{"compound": "Er3B5O12", "space_group": "Pmna, orthorhombic", "method": "r²SCAN", "nearest neighbours (B–O) [Å]": 1.40, "nearest neighbours (Er–O) [Å]": 2.17}
{"compound": "K2Na2W3MoO12", "space_group": "Amm2, orthorhombic", "method": "r²SCAN+U", "nearest neighbours (W–O) [Å]": 1.86, "nearest neighbours (Mo–O) [Å]": 1.96, "nearest neighbours (Na–O) [Å]": 2.67, "nearest neighbours (K–O) [Å]": 2.77}
{"compound": "La6Ru2Zn", "space_group": "C2/m, monoclinic", "method": "r²SCAN", "nearest neighbours (La–Ru) [Å]": 2.42, "nearest neighbours (La–Zn) [Å]": 3.12}
{"compound": "beta-Pb3(PO4)2", "method": "r²SCAN+rVV10", "nearest neighbours (P–O) [Å]": 1.54, "nearest neighbours (Pb–O) [Å]": 2.36}
{"compound": "Sr2CuRhO5", "space_group": "Cmc2_1, orthorhombic", "method": "r²SCAN+U", "nearest neighbours (Cu–O) [Å]": 1.82, "nearest neighbours (Rh–O) [Å]": 1.96, "nearest neighbours (Sr–O) [Å]": 2.50}
{"compound": "Ni(NO3)2·6H2O", "space_group": "P-1, triclinic", "method": "r²SCAN+U+rVV10", "nearest neighbours (H–O) [Å]": 0.97, "nearest neighbours (N–O) [Å]": 1.24, "nearest neighbours (Ni–O) [Å]": 2.02}
{"compound": "BaAg3F6", "space_group": "Cmmm", "method": "r²SCAN", "nearest neighbours (Ag–F) [Å]": 2.10, "nearest neighbours (Ba–F) [Å]": 2.60}
{"compound": "AgTh2(PO4)3", "space_group": "Cc, monoclinic", "method": "r²SCAN", "nearest neighbours (P–O) [Å]": 1.52, "nearest neighbours (Th–O) [Å]": 2.33, "nearest neighbours (Ag–O) [Å]": 2.38}
{"compound": "Li2ThI6", "space_group": "P-31c, trigonal", "method": "r²SCAN+rVV10", "nearest neighbours (Li–I) [Å]": 3.01, "nearest neighbours (Th–I) [Å]": 3.07}
{"compound": "CdAmTiSbO7", "space_group": "Imma, orthorhombic", "method": "r²SCAN", "nearest neighbours (Sb–O) [Å]": 1.96, "nearest neighbours (Ti–O) [Å]": 1.96, "nearest neighbours (Cd–O) [Å]": 2.18, "nearest neighbours (Am–O) [Å]": 2.27}
{"compound": "Ca2Ni4GaGe3", "space_group": "P-4m2, tetragonal", "method": "r²SCAN", "nearest neighbours (Ni–Ge) [Å]": 2.37, "nearest neighbours (Ni–Ga) [Å]": 2.40, "nearest neighbours (Ca–Ni) [Å]": 3.11}
{"compound": "Zr4CoSn", "space_group": "P4/mcc, tetragonal", "method": "r²SCAN", "nearest neighbours (Zr–Co) [Å]": 2.70, "nearest neighbours (Sn–Sn) [Å]": 2.82}